monoclinic PdGeSeS$_{2}$ (C2/m, no. 12) by r2SCAN+rVV10 → phonon cutoff frequency 419 cm-1, maximum ω$_{LO}$(Γ) 416 cm-1, average phonon frequency 210 cm-1, θ$_{D}$ (from mean phonon frequency) 404 K, largest phonon band gap 21 cm-1, zero-point energy (ZPE) 39.1 meV/atom
rhombohedral Ag$_{2}$Ta$_{4}$O$_{11}$ (R$\bar{3}$c, no. 167) by r2SCAN → phonon cutoff frequency 891 cm-1, maximum ω$_{LO}$(Γ) 890 cm-1, average phonon frequency 337 cm-1, θ$_{D}$ (from mean phonon frequency) 646 K, largest phonon band gap 8 cm-1, zero-point energy (ZPE) 62.7 meV/atom
cubic Ba$_{2}$MgMoO$_{6}$ (Fm$\bar{3}$m, no. 225) by r2SCAN → phonon cutoff frequency 779 cm-1, average phonon frequency 322 cm-1, θ$_{D}$ (from mean phonon frequency) 618 K, largest phonon band gap 61 cm-1, zero-point energy (ZPE) 59.9 meV/atom, constant-volume specific heat capacity at 298 K 0.406 J/g·K
BiAlO3 (Pmc21) by r2SCAN → phonon cutoff frequency 795 cm-1, maximum ω$_{LO}$(Γ) 790 cm-1, average phonon frequency 367 cm-1, θ$_{D}$ (from mean phonon frequency) 705 K, largest phonon band gap 0 cm-1, zero-point energy (ZPE) 68.3 meV/atom
monoclinic AgBiO$_{2}$ (P2$_{1}$/m, no. 11) by r2SCAN+rVV10 → phonon cutoff frequency 635 cm-1, maximum ω$_{LO}$(Γ) 635 cm-1, average phonon frequency 245 cm-1, θ$_{D}$ (from mean phonon frequency) 470 K, largest phonon band gap 8 cm-1, zero-point energy (ZPE) 45.6 meV/atom
orthorhombic BaCu$_{4}$S$_{3}$ (Cmcm, no. 63) by r2SCAN (remark: has imaginary modes; may be too low, without LO-TO splitting) → phonon cutoff frequency 332 cm-1
BaZn2As2 (P-3m1) by r2SCAN → phonon cutoff frequency 214 cm-1, maximum ω$_{LO}$(Γ) 214 cm-1, average phonon frequency 128 cm-1, θ$_{D}$ (from mean phonon frequency) 246 K, largest phonon band gap 9 cm-1, zero-point energy (ZPE) 23.9 meV/atom
ZrS2 (R-3m) by r2SCAN+rVV10 → phonon cutoff frequency 352 cm-1, maximum ω$_{LO}$(Γ) 349 cm-1, average phonon frequency 218 cm-1, θ$_{D}$ (from mean phonon frequency) 417 K, largest phonon band gap 0 cm-1, zero-point energy (ZPE) 40.5 meV/atom
monoclinic Y$_{3}$Co$_{2}$Ge$_{4}$ (C2/m, no. 12) by r2SCAN → phonon cutoff frequency 282 cm-1, average phonon frequency 161 cm-1, θ$_{D}$ (from mean phonon frequency) 309 K, largest phonon band gap 8 cm-1, zero-point energy (ZPE) 30.0 meV/atom, constant-volume specific heat capacity at 298 K 0.315 J/g·K
K2SnS6O21 (P-3) by r2SCAN → phonon cutoff frequency 1437 cm-1, maximum ω$_{LO}$(Γ) 1437 cm-1
cubic Ca$_{4}$Ta$_{6}$O$_{19}$ (I23, no. 197) by r2SCAN → phonon cutoff frequency 843 cm-1, average phonon frequency 351 cm-1, θ$_{D}$ (from mean phonon frequency) 673 K, largest phonon band gap 93 cm-1, zero-point energy (ZPE) 65.3 meV/atom, constant-volume specific heat capacity at 298 K 0.358 J/g·K
triclinic MgAuF$_{5}$ (P$\bar{1}$, no. 2) by r2SCAN → phonon cutoff frequency 673 cm-1, maximum ω$_{LO}$(Γ) 673 cm-1, average phonon frequency 294 cm-1, θ$_{D}$ (from mean phonon frequency) 565 K, largest phonon band gap 21 cm-1, zero-point energy (ZPE) 54.7 meV/atom
orthorhombic MnPtO$_{4}$ (Cmmm, no. 65) by r2SCAN+U (remark: has imaginary modes; may be too low, without LO-TO splitting) → phonon cutoff frequency 748 cm-1
tetragonal zirconium monosulfide (P4/nmm, no. 129) by r2SCAN → phonon cutoff frequency 335 cm-1, average phonon frequency 199 cm-1, θ$_{D}$ (from mean phonon frequency) 382 K, largest phonon band gap 19 cm-1, zero-point energy (ZPE) 37.0 meV/atom, constant-volume specific heat capacity at 298 K 0.370 J/g·K
monoclinic BaMgB2O5 (P21/c, no. 14) by r2SCAN → phonon cutoff frequency 1464 cm-1, maximum ω$_{LO}$(Γ) 1464 cm-1, average phonon frequency 525 cm-1, θ$_{D}$ (from mean phonon frequency) 1007 K, largest phonon band gap 148 cm-1, zero-point energy (ZPE) 97.6 meV/atom
rhombohedral titanium niobium phosphate (R3c, no. 161) by r2SCAN → phonon cutoff frequency 1277 cm-1, average phonon frequency 507 cm-1, θ$_{D}$ (from mean phonon frequency) 972 K, largest phonon band gap 256 cm-1, zero-point energy (ZPE) 94.2 meV/atom, constant-volume specific heat capacity at 298 K 0.636 J/g·K
tetragonal thallium indium selenide by r2SCAN+rVV10 → phonon cutoff frequency 235 cm-1, average phonon frequency 104 cm-1, θ$_{D}$ (from mean phonon frequency) 200 K, largest phonon band gap 29 cm-1, zero-point energy (ZPE) 19.4 meV/atom, constant-volume specific heat capacity at 298 K 0.203 J/g·K
rhombohedral caesium manganese chloride (R$\bar{3}$m, no. 166) by r2SCAN+U+rVV10 → phonon cutoff frequency 299 cm-1, maximum ω$_{LO}$(Γ) 299 cm-1, average phonon frequency 132 cm-1, θ$_{D}$ (from mean phonon frequency) 252 K, largest phonon band gap 0 cm-1, zero-point energy (ZPE) 24.5 meV/atom
orthorhombic AgPd$_{2}$(PO$_{4}$)$_{2}$ (Fddd, no. 70) by r2SCAN (remark: may be too low, without LO-TO splitting) → phonon cutoff frequency 1052 cm-1
tetragonal MgCoCr$_{4}$O$_{8}$ (I$\bar{4}$m2, no. 119) by r2SCAN+U → phonon cutoff frequency 702 cm-1, maximum ω$_{LO}$(Γ) 700 cm-1, average phonon frequency 414 cm-1, θ$_{D}$ (from mean phonon frequency) 793 K, largest phonon band gap 34 cm-1, zero-point energy (ZPE) 76.9 meV/atom
monoclinic Li(O$_{2}$)$_{4}$ (P2/m, no. 10) by r2SCAN+rVV10 (remark: may be too low, without LO-TO splitting) → phonon cutoff frequency 1578 cm-1
rhombohedral ordered Ba$_{0.5}$Sr$_{0.5}$S (R$\bar{3}$m, no. 166) by r2SCAN+rVV10 → phonon cutoff frequency 276 cm-1, maximum ω$_{LO}$(Γ) 276 cm-1, average phonon frequency 147 cm-1, θ$_{D}$ (from mean phonon frequency) 283 K, largest phonon band gap 13 cm-1, zero-point energy (ZPE) 27.4 meV/atom
monoclinic YSbF$_{8}$ (P2$_{1}$/m, no. 11) by r2SCAN → phonon cutoff frequency 722 cm-1, maximum ω$_{LO}$(Γ) 722 cm-1, average phonon frequency 299 cm-1, θ$_{D}$ (from mean phonon frequency) 574 K, largest phonon band gap 89 cm-1, zero-point energy (ZPE) 55.6 meV/atom
monoclinic Pd$_{7}$Se$_{2}$ (P2$_{1}$/c, no. 14) by r2SCAN → phonon cutoff frequency 222 cm-1, average phonon frequency 123 cm-1, θ$_{D}$ (from mean phonon frequency) 236 K, largest phonon band gap 0 cm-1, zero-point energy (ZPE) 22.9 meV/atom, constant-volume specific heat capacity at 298 K 0.240 J/g·K